- La₃MgO₁₂Ti₄ (space group P1): r2SCAN+U single-crystal elastic constant C44 80.0 GPa, single-crystal elastic constant C55 62.0 GPa, single-crystal elastic constant C66 87.5 GPa, single-crystal elastic constant C14 -3.0 GPa, single-crystal elastic constant C15 -2.8 GPa, single-crystal elastic constant C16 16.5 GPa
- GaSb, Zn_Ga–V_Sb: HSE06 total spin moment for q = +2 0 μB, total spin moment for q = 0 0 μB